First-principles data

Calculations on Pt<sub>2</sub>In (Fm-3m) (under 15 GPa) with PET-MAD-S 1.6 (machine-learned potential) yield a ΔH relative to P63/mmc of 394.2 meV atom⁻¹.